Compound  Symmetry  System  Method  Remark  Result
TiRu(100) [Pm-3m] on top of AlF₃(01-12) [R-3c]  -  -  r2SCAN+rVV10  -  shortest film–substrate distance 2.01 Å; interface dipole -2.12 eV
Ta₄N₅(100) [I4/m] on top of ZrTe(10-11) [P-6m2]  -  -  r2SCAN+rVV10  -  shortest film–substrate distance 2.27 Å
RuZnLaBaO₆(10-1) slab  P1  -  r2SCAN meta-GGA  may be polar  γ_surf 1.07 J/m²
InPt₂Mg₄Ge  P-6m2  -  r2SCAN meta-GGA  -  DOS(EF) 0.16 per eV per atom
Pb₅Se₄Te  R3m  -  r2SCAN+rVV10  -  direction-averaged hole mass mh (harmonic mean) 0.536 mₑ
Cr₂HfSiC₄  P3m1  -  r2SCAN meta-GGA  -  wavenumber of the lowest-lying optical phonon at the Brillouin zone centre (negative if imaginary) 85.34 1/cm
RaCs₂I₄  C2/m  -  r2SCAN+rVV10  -  VB1–VB2 splitting 0.28 eV
Au₃PdCa₄  I4/mmm  -  r2SCAN meta-GGA  -  reflectance at a wavelength of 450 nm 52 %; reflectance at a wavelength of 550 nm 56 %; reflectance at a wavelength of 633 nm 63 %; reflectance at a wavelength of 650 nm 66 %
NbSiO₄  I4/mcm  -  r2SCAN meta-GGA  -  net magnetic moment μ 0.17 μ_B/atom
ZnNi₉Si₂  P4/mmm  -  r2SCAN meta-GGA  -  net magnetic moment μ 0.19 μ_B/atom
TlScF6  R-3  at 15 GPa  HISS  -  theoretical lowest direct band-gap energy E_dir 7.658 eV
Zn₅Pt₆Ti  C2/m  -  r2SCAN meta-GGA  -  DOS(EF) 0.24 per eV per atom